Q: What does r²SCAN give for SrMgAl4 (P6/mmm)?
A: The cell volume (6 atoms) is 134.7 Å³.

Task: estimate the DFT-LDA result for CrVO4-type aluminium phosphate.
Answer: unit cell volume 225.9 Å³ and number of atoms in the cell 24

Task: estimate the r²SCAN result for BiCa4Te2Br (Cccm).
Answer: conventional cell volume 1036 Å³ and number of atoms in the cell 32

Task: estimate the GGA-PBEsol result for vacancy-ordered double perovskite rubidium hexabromotellurate (Fm-3m).
Answer: unit cell volume (36 atoms) 1233 Å³ and volume per atom 34.24 Å³

Task: estimate the SevenNet-l3i5+D3(BJ) (machine-learned potential) result for Cd4SeTe3 (P3m1).
Answer: unit cell volume (8 atoms) 266.2 Å³ and volume per atom 33.28 Å³

Task: estimate the r²SCAN result for TiZrLaKO6 (I-4).
Answer: cell volume V 257.6 Å³ and number of formula units Z 2

Task: estimate the DFT-LDA result for PbGaO3 (P-31m).
Answer: volume of the conventional unit cell 150.9 Å³ and number of formula units Z 2

Q: What does GGA-PBEsol give for Mg3CdSeTe2S (Pmm2)?
A: The unit-cell volume (8 atoms) is 230.8 Å³.